| compound | space group | functional | result |
|---|---|---|---|
| Ge2SnTiO6 | #225 | GGA-PBEsol | unit cell volume 482.4 Å³; number of atoms in the cell 40; volume per atom 12.06 Å³ |
| Mg2Cd2Se3Te | #8 | GGA-PBE | conventional cell volume 479.0 Å³; number of formula units Z 2; volume per atom 29.94 Å³ |
| hexagonal close-packed Ar | - | r²SCAN+D3(BJ) | unit cell volume 74.32 Å³; number of atoms in the cell 2 |
| NaBrF4 | #140 | GGA-PBE | unit cell volume (Z = 4) 370.6 Å³ |
| Hf2Au6In | #12 | r²SCAN | cell volume (Z = 2) 334.1 Å³ |
| Zr2CO2 | P-3m1 | r²SCAN | unit-cell volume (5 atoms) 60.05 Å³ |
| RuFeTe4 | #10 | r²SCAN | cell volume 133.2 Å³; number of formula units Z 1 |
| CaO4 | #15 | r²SCAN | conventional cell volume (20 atoms) 219.4 Å³ |